First-principles data

According to HSE06+BSE, gallium antimonate (GaSbO4) (No. 216) has an Eb^exc of the direct-exciton ground state of 1.407 eV.

According to r2SCAN+U, Ti2Mn2O7 (No. 12) has a formation energy of -2.60 eV per atom.